Simulation summary

Compound, Space group, Method, Paramagnet's gap by DMFT [eV], Largest instantaneous local moment along one axis by DMFT [μB], Paramagnet's largest lasting local moment along one axis by DMFT [μB]
monoclinic Mn5Ga6, "C2/m, No. 12", "PBEsol+DMFT at 600 K with a fixed double counting, paramagnetic", 0.0, 3.32, 3.10